compound; space group; case; theory; surface ionization energy [eV]
triclinic NaLiCO₃ (lithium sodium carbonate); P1, no. 1; (0 1 0) surface, Na termination above O, from the bulk band edges; DFT (r2SCAN); 4.94
monoclinic MgAl₄O₇; C2/c, no. 15; (0 0 1) surface, O termination above 2 O, from the bulk band edges; hybrid DFT (HSE06); 9.20